Simulation summary

Formula & Symmetry & System & Method & Remark & Result \\
\hline
amorphous zinc hafnium oxide (Zn$_{0.75}$Hf$_{0.25}$O$_{1.25}$) & - & - & r2SCAN+rVV10 & a learned potential made the glass & constant-volume specific heat (harmonic approximation, 100 K) 0.186 J g⁻¹ K⁻¹; constant-volume specific heat (harmonic approximation, 150 K) 0.263 J g⁻¹ K⁻¹; constant-volume specific heat (harmonic approximation, 200 K) 0.321 J g⁻¹ K⁻¹; constant-volume specific heat (harmonic approximation, 250 K) 0.363 J g⁻¹ K⁻¹; constant-volume specific heat (harmonic approximation, 300 K) 0.393 J g⁻¹ K⁻¹; constant-volume specific heat (harmonic approximation, 400 K) 0.430 J g⁻¹ K⁻¹ \\
Ca4AlP & P2/c & - & DFT (r2SCAN) & - & Ca-3d N(E$_{F}$) per eV per Ca atom 0.19; Al-3p N(E$_{F}$) per eV per Al atom 0.84; P-3p N(E$_{F}$) per eV per P atom 0.020 \\
GeSi3 & P2/m & -0.5% biaxial strain in the (010) plane & Tersoff (force field) & - & lowest zone-center optical phonon frequency (negative if imaginary) 133.0 cm-1 \\
Ba$_{4}$Au$_{2}$AsP & P2/m, No. 10 & - & r2SCAN+rVV10 & - & lattice vibrational free energy at 50 K 14 meV atom⁻¹; lattice vibrational free energy at 100 K 5 meV atom⁻¹; lattice vibrational free energy at 200 K -30 meV atom⁻¹; lattice vibrational free energy at 298 K -76 meV atom⁻¹; lattice vibrational free energy at 600 K -263 meV atom⁻¹; lattice vibrational free energy at 1000 K -571 meV atom⁻¹ \\
BaWF$_{6}$ & C2/m, No. 12 & - & r2SCAN+U & - & n(Ba 5p) per atom summed over filled states 6.0; normalized first moment of the occupied Ba 5p projected density of states about the VBM -12.25 eV; n(W 5d) per atom summed over filled states 3.3; normalized first moment of the occupied W 5d projected density of states about the VBM -4.12 eV; n(F 2p) per atom summed over filled states 5.6; normalized first moment of the occupied F 2p projected density of states about the VBM -5.04 eV \\
Ca$_{2}$LaPt$_{3}$ & Cmmm, No. 65 & - & DFT (r2SCAN) & - & ε″ (interband, 3 eV) 8.6; ε″ (interband, 5 eV) 7.4 \\
Pb$_{2}$CdTeO$_{6}$ & C2/c, No. 15 & - & DFT (r2SCAN) & - & mean phonon frequency ⟨ω⟩ for Pb atoms 75 cm-1; mean phonon frequency ⟨ω⟩ for Cd atoms 127 cm-1; mean phonon frequency ⟨ω⟩ for Te atoms 248 cm-1; mean phonon frequency ⟨ω⟩ for O atoms 386 cm-1 \\
ZrIrAl & Pnma, No. 62 & - & DFT (r2SCAN) & - & ε″ (interband, 3 eV) 19; ε″ (interband, 5 eV) 10 \\